formula	symmetry	case	method	remark	result
Ag2MnCO2F6	C2/m	start: HSE06	DFT (HSE06)	-	E<sub>g</sub> (HSE06 starting point for G₀W₀) 3.05 eV
La2RhSn8	P4/mmm	-	r2SCAN meta-GGA	-	mean La Bader volume 22.6 Å^3; mean Rh Bader volume 20.9 Å^3; mean Sn Bader volume 27.2 Å^3
indium tribromide (InBr<sub>3</sub>)	C2/m	-	r2SCAN+D4	-	theoretical direct gap E<sub>g</sub>^dir 3.18 eV
Im-3m Ta(100) on P42/nmc HfO2(001)	-	-	r2SCAN+rVV10	-	shortest interatomic distance across the interface 2.01 angstrom; interface dipole -0.268 eV
Ba<sub>2</sub>Ag<sub>2</sub>SeTeH<sub>2</sub>	P4mm	using the Ba<sub>2</sub>Ag<sub>2</sub>SeTeF<sub>2</sub> cell parameters	HSE06 hybrid DFT	-	average nearest-neighbour interatomic distance 2.753 angstrom; mean distance between the hydrogen site and the 4 closest atoms 2.683 angstrom
NiMnSb (110) on a XeIF<sub>7</sub> (112) substrate	-	-	r2SCAN+rVV10	this method failed a lab check: work of separation	W<sub>sep</sub> 1.92 J m-2
Gd<sub>4</sub>VO<sub>4</sub>Se<sub>4</sub>	C2/m	-	r2SCAN meta-GGA	-	formation energy from the elements -2.77 eV atom⁻¹
Rb<sub>3</sub>Au<sub>2</sub>I	I4/mmm	-	r2SCAN meta-GGA	-	mean Rb Bader volume 30.9 Å^3; mean Au Bader volume 57.1 Å^3; mean I Bader volume 62.4 Å^3
Tl<sub>2</sub>Cr<sub>2</sub>TiSe<sub>6</sub>	C2/m	-	r2SCAN+rVV10	-	m<sub>h</sub>* (⊥ ab plane) 0.21 m_0; m*<sub>h</sub>,a 1.4 m_0; hole eff. mass (b direction) 1.5 m_0
AgCuCdSiTe4	I-4	Te vacancy, in the growth that favours it most	r2SCAN+rVV10 with HSE06 band edges	-	formation energy at the VBM for charge state 0 2.08 eV; formation energy at the VBM for charge state -1 2.99 eV; formation energy at the VBM for charge state -2 4.07 eV
Sc<sub>3</sub>CoRuNi	I4/mmm	-	r2SCAN meta-GGA	-	ρ<sub>calc</sub> 6.268 g/cc; average nearest-neighbour interatomic distance 2.712 angstrom; a-axis lattice constant 4.472 angstrom; lattice constant c 18.73 angstrom; mean separation ⟨d⟩ between ruthenium and its 14 closest neighbors 2.909 angstrom; mean separation ⟨d⟩ between cobalt and its 14 closest neighbors 2.908 angstrom
Ca<sub>2</sub>TiTaN<sub>4</sub>	P2/m	-	r2SCAN meta-GGA	-	reflectivity (450 nm) 31 %; reflectivity (550 nm) 27 %; reflectivity (633 nm) 18 %; reflectivity (650 nm) 16 %
C<sub>14</sub>H<sub>14</sub>N<sub>2</sub>O<sub>3</sub>	P-1	-	r2SCAN+rVV10	-	occupation n_2p per C atom 2.7; normalized first moment of the occupied C 2p projected density of states about the VBM -5.28 eV; occupation n_1s per H atom 0.7; normalized first moment of the occupied H 1s projected density of states about the VBM -5.85 eV; occupation n_2p per O atom 4.6; normalized first moment of the occupied O 2p projected density of states about the VBM -3.39 eV
YBiV<sub>2</sub>O<sub>8</sub>	I-4m2	mobile electrons	r2SCAN+SOC	-	thermopower S with 1e+18 carriers/cm³ at room temperature -693 μV K⁻¹; thermopower S with 1e+19 carriers/cm³ at room temperature -495 μV K⁻¹; thermopower S with 1e+20 carriers/cm³ at room temperature -298 μV K⁻¹; thermopower S with 1e+21 carriers/cm³ at room temperature -117 μV K⁻¹
NiPdNbTe3	P21/m	-	r2SCAN+rVV10	-	first-neighbor distance r(Ni–Ni) 2.52 angstrom; Ni–Te nearest-neighbor distance 2.52 angstrom; Ni–Nb nearest-neighbor distance 2.64 angstrom; Pd–Te nearest-neighbor distance 2.64 angstrom
CaC6	R-3m	-	r2SCAN meta-GGA	-	visible light transmittance of a 10 nm film 76 %; width of the hyperbolic region 0.94 eV; mean imaginary part of the interband dielectric function from 800 to 2500 nm 6.4
Zr6NbZn	Fmmm	-	r2SCAN meta-GGA	metallic, and in good metals electrons carry most of the heat	Pugh ratio (K/G) 3.34; longitudinal speed of sound 4.51 km/s; transverse elastic wave velocity v<sub>t</sub> 2.08 km/s; Debye velocity 2.35 km/s; T<sub>D</sub> 252 K; minimum lattice thermal conductivity κ<sub>min</sub> 0.63 W/m·K
CaMn<sub>2</sub>O<sub>6</sub>	C2/m	-	r2SCAN+U	without LO-TO splitting	highest optical phonon frequency at Γ 682 cm-1
I-42m Cu2ZnGeSe4(001) on I4/mcm AgAuF4(100)	-	-	r2SCAN+rVV10 with HSE06 band edges	-	valence band lineup (Cu<sub>2</sub>ZnGeSe<sub>4</sub> measured from AgAuF<sub>4</sub>) 1.34 eV; conduction band lineup (Cu<sub>2</sub>ZnGeSe<sub>4</sub> measured from AgAuF<sub>4</sub>) -0.17 eV
IrF<sub>3</sub> (10-14)/BaSnO<sub>3</sub> (110)	-	-	r2SCAN+rVV10 with HSE06 band edges	-	valence band lineup (IrF<sub>3</sub> measured from BaSnO<sub>3</sub>) 1.79 eV; conduction band lineup (IrF<sub>3</sub> measured from BaSnO<sub>3</sub>) 2.44 eV
TcIn14Al16SnSb32	P-42m	-	r2SCAN+rVV10	-	ρ<sub>calc</sub> 5.03 g/cc; cohesive energy of the solid 3.23 eV atom⁻¹
manganese(II) selenite (MnSeO<sub>3</sub>)	Pnma	-	r2SCAN+U	-	rate of change of the band gap with pressure -47.8 meV/GPa; theoretical volumetric deformation potential of the energy gap 4.17 eV; theoretical derivative of the smallest direct gap with respect to ln V 4.21 eV; logarithmic derivative of the magnetic moment with respect to volume 0.09; bulk modulus B 87.3 GPa
Zr<sub>4</sub>NbC<sub>5</sub>	I4/mmm	-	r2SCAN meta-GGA	-	imaginary dielectric function ε<sub>2</sub> (interband only) at 0.5 eV 11; imaginary dielectric function ε<sub>2</sub> (interband only) at 0.75 eV 12; imaginary dielectric function ε<sub>2</sub> (interband only) at 1 eV 12; imaginary dielectric function ε<sub>2</sub> (interband only) at 1.25 eV 12; imaginary dielectric function ε<sub>2</sub> (interband only) at 1.5 eV 14; imaginary dielectric function ε<sub>2</sub> (interband only) at 2 eV 15
In<sub>2</sub>SbAs	P-4m2	Co incorporated on the In sublattice	r2SCAN+rVV10, against HSE06's band edges	-	defect acceptor level above the valence band edge 0.10 eV; ionisation energy of the defect's deepest level with respect to the closer band edge 0.04 eV
Y<sub>4</sub>Ga<sub>2</sub>O<sub>9</sub>	P2<sub>1</sub>/c	-	HSE06 hybrid DFT	-	theoretical direct gap E<sub>g</sub>^dir 5.33 eV; theoretical band gap including spin-orbit coupling 5.32 eV
Al<sub>2</sub>NP	R3m	-	DFT-LDA	-	lowest zone-center optical phonon frequency (negative if imaginary) 150.1 cm-1
Pd<sub>5</sub>Bi<sub>2</sub>Sb<sub>2</sub>	C2/m	-	r2SCAN meta-GGA	-	mean atoms-in-molecules (AIM) charge on Pd -0.33 e; mean atoms-in-molecules (AIM) charge on Bi 0.41 e; mean atoms-in-molecules (AIM) charge on Sb 0.41 e
Sr<sub>2</sub>GaSi<sub>2</sub>	C2/m	-	r2SCAN meta-GGA	-	mean atoms-in-molecules (AIM) charge on Sr 1.32 e; mean atoms-in-molecules (AIM) charge on Ga -0.58 e; mean atoms-in-molecules (AIM) charge on Si -1.03 e
BaAuZnGe<sub>2</sub>	I-4m2	-	r2SCAN meta-GGA	-	barium electric field gradient (V<sub>zz</sub>) 1.03 ×10²¹ V/m²; (V<sub>xx</sub> − V<sub>yy</sub>)/V<sub>zz</sub> at the Ba site 0.00; magnitude of C<sub>Q</sub>(Ba) 5.91 MHz; highest-frequency Ba NQR line 2.95 MHz; zinc electric field gradient (V<sub>zz</sub>) -2.57 ×10²¹ V/m²; (V<sub>xx</sub> − V<sub>yy</sub>)/V<sub>zz</sub> at the Zn site 0.00
AgAu<sub>3</sub>Sb	C2/c	-	HSE06 hybrid DFT	-	density of states N(E) averaged over approximately E<sub>F</sub> ± 0.2 eV 0.297 states/eV per atom
CuInSe2	P-4m2	-	r2SCAN+rVV10	-	DOS at E<sub>F</sub> 0.003 per eV per atom
BiCoTeO<sub>6</sub>	P-31c	-	r2SCAN+U	-	per-axis rms displacement of Bi atoms from equilibrium at 298 K 0.075 angstrom; per-axis rms displacement of Co atoms from equilibrium at 298 K 0.058 angstrom; per-axis rms displacement of Te atoms from equilibrium at 298 K 0.057 angstrom; per-axis rms displacement of O atoms from equilibrium at 298 K 0.080 angstrom